First-principles data

Crystal & Symmetry & Theory & Result \\
\hline
Cu4NH & P-43m & PBE+D3 & unit-cell volume 65.06 Å³; number of atoms in the cell 6 \\
Sc2TiPd3 & Cmmm & MACE-MPA-0 (machine-learned potential) & unit-cell volume (Z = 2) 210.6 Å³; volume per atom 17.55 Å³ \\
wurtzite magnesium selenide & P6_3mc & PBEsol & unit-cell volume (Z = 2) 104.6 Å³ \\
IrPtSi2 & Pmc2_1 & BEEF-vdW & unit-cell volume (8 atoms) 119.9 Å³ \\
In2GaAlP4 & R3m & r2SCAN+SOC & unit-cell volume (hexagonal axes) 551.8 Å³; number of formula units Z 3; volume per atom 22.99 Å³ \\
Cd4BeTe5 & R3m & PBEsol & unit-cell volume (hexagonal axes, 30 atoms) 951.3 Å³ \\
NaInTi2O2 & P-6m2 & r2SCAN & unit-cell volume 81.72 Å³; number of formula units Z 1; volume per atom 13.62 Å³ \\
Pb2HfSnO6 & P4mm & MACE-MPA-0 (machine-learned potential) & unit-cell volume 144.2 Å³; number of formula units Z 1 \\
AgAlSnTe4 & I-4 & BEEF-vdW & unit-cell volume (Z = 2) 496.4 Å³ \\
ZrW3Al2C2 & P3m1 & PBEsol & unit-cell volume 110.9 Å³; number of formula units Z 1 \\
AgIn2AsTe2 & I-4m2 & r2SCAN+rVV10 & unit-cell volume 378.7 Å³; number of atoms in the cell 12 \\
ordered Sr6AgAl0.5In0.5 & Cmmm & MACE-MPA-0 (machine-learned potential) & unit-cell volume (32 atoms) 1374 Å³ \\
InGa2BN4 & R3m & PET-OMat-S (machine-learned potential) & unit-cell volume (hexagonal axes) 271.6 Å³; number of formula units Z 3 \\
K2(NO3)(N3) & P-42_1m & r2SCAN+rVV10 & unit-cell volume 268.0 Å³; number of atoms in the cell 18 \\
Ru4AuGa5 & P4/mmm & r2SCAN & unit-cell volume 140.6 Å³; number of atoms in the cell 10 \\
RbAu3S2 & C2/m & PET-MAD-S 1.6 (machine-learned potential) & unit-cell volume (24 atoms) 682.9 Å³; volume per atom 28.45 Å³ \\
ordered In0.25Ga0.5Al0.25As & I-42m & r2SCAN+SOC & unit-cell volume 385.6 Å³; number of atoms in the cell 16 \\
Ta3V3N10 & Amm2 & LAK & unit-cell volume 386.4 Å³; number of atoms in the cell 32 \\
GaO (gallium(II) oxide) & F-43m & GFN1-xTB (tight binding) & unit-cell volume (8 atoms) 127.8 Å³ \\
In3Al2NAs4 & R3m & r2SCAN & unit-cell volume (hexagonal axes) 703.4 Å³; number of atoms in the cell 30 \\
TiAgGe2 & P-1 & r2SCAN & unit-cell volume (Z = 6) 394.1 Å³ \\
MgC2 & P42/mnm & r2SCAN & unit-cell volume 76.44 Å³; number of atoms in the cell 6 \\
RuNiF6 & R-3 & MACE-MPA-0 (machine-learned potential) & unit-cell volume (hexagonal axes) 312.9 Å³; number of atoms in the cell 24 \\
Co5Al6 & Immm & r2SCAN & unit-cell volume (22 atoms) 268.2 Å³ \\